Simulation summary

NbAl3Ca3Si2O14(10-10) surface [P321, no. 150], O termination above Ca, from the bulk band edges; r²SCAN; surface electron affinity: 3.3 eV
PdSe6Br2 [P-1, no. 2]; HSE06 + SOC; undoped Seebeck coefficient with scattering by density of states (900 K): 101 μV/K
La2MgCa [P4mm, no. 99]; HSE06; calculated band gap: 0.0 eV
Hf2TiTe6 [P-3m1]; r2SCAN+D3(BJ); formation energy: -0.9 eV per atom
In4Na8K [I4/mmm, no. 139]; r²SCAN; volume: 32 Å³ per atom
Sn4PdRh2 [R-3m, no. 166]; r²SCAN; interband ε2 (0.5 eV): 50; interband ε2 (0.75 eV): 44; interband ε2 (1 eV): 24; interband ε2 (1.25 eV): 16; interband ε2 (1.5 eV): 14; interband ε2 (2 eV): 13
Zn3Au5La4 [Pm, no. 6]; r²SCAN; volume: 23 Å³ per atom
KCdCO3F [P-6c2, no. 188]; r²SCAN; vibrational free energy (50 K): 77 meV/atom; vibrational free energy (100 K): 74 meV/atom; vibrational free energy (200 K): 59 meV/atom; vibrational free energy (298 K): 36 meV/atom; vibrational free energy (600 K): -69 meV/atom; vibrational free energy (1000 K): -260 meV/atom
PuHgCuO5 [C2/c, no. 15]; r2SCAN shifted to the HSE06 gap; refractive index at long wavelengths: 2.33; electronic permittivity: 5.45; refractive index at 589 nm: 2.60; birefringence at long wavelengths: 0.280; birefringence at 589 nm: 0.383; onset of direct absorption at 1 per μm: 2.40 eV
ZnCu6Si [P-6m2, no. 187]; r²SCAN; states at the Fermi level: 0.29 per eV per atom
ThGe(100) [Fm-3m] on top of K2SnCl6(100) [Fm-3m]; r2SCAN+rVV10; shortest distance across: 2.90 Å; interface dipole: 0.55 eV
NdB6 (neodymium hexaboride) [Pm-3m, no. 221]; r2SCANh; bulk modulus: 184 GPa; vs experiment: bulk modulus = 205 GPa (200 K, from elastic constants)